{"formula": "AuPO2", "sg": "Pm", "xc": "r2SCAN+D3(BJ)", "unit cell volume (4 atoms) [Å³]": 59.45}
{"formula": "strontium magnesium fluoride", "sg": "#31", "xc": "PET-MAD-S 1.6 (machine-learned potential)", "unit cell volume (Z = 2) [Å³]": 149.0}
{"formula": "CaAlSnH", "sg": "#156", "xc": "r2SCAN+rVV10", "volume of the unit cell (Z = 1) [Å³]": 81.52}
{"formula": "CuPt-ordered Ga2AsP", "sg": "R3m", "xc": "DFT-LDA", "volume of the conventional unit cell (hexagonal axes) [Å³]": 251.2, "number of formula units Z": 3}
{"formula": "Rb2Mg17Te18", "sg": "#35", "xc": "r2SCAN+rVV10", "unit cell volume (Z = 2) [Å³]": 2526}
{"formula": "Ru3NiGe4", "sg": "Pm", "xc": "DFT (PBEsol)", "unit cell volume [Å³]": 113.5, "number of formula units Z": 1}
{"formula": "CdSc4Te7", "sg": "#164", "xc": "rev-vdW-DF2", "unit cell volume (Z = 1) [Å³]": 354.9, "volume per atom [Å³]": 29.57}
{"formula": "Ga8As7P", "sg": "#216", "xc": "HSE06 hybrid DFT", "unit cell volume [Å³]": 1446, "number of formula units Z": 4}
{"formula": "TaNbN", "sg": "#129", "xc": "DFT (PBE)", "unit cell volume (Z = 2) [Å³]": 79.45}
{"formula": "Ba6NiAu", "sg": "#163", "xc": "BEEF-vdW", "unit cell volume [Å³]": 824.3, "number of atoms in the cell": 16}
{"formula": "MnFe2Cl7", "sg": "#1", "xc": "r2SCAN+rVV10", "unit-cell volume (Z = 2) [Å³]": 422.4, "volume per atom [Å³]": 21.12}
{"formula": "zinc-blende boron phosphide", "sg": "#216", "xc": "DFT (PBE)", "conventional cell volume [Å³]": 94.26, "number of atoms in the cell": 8}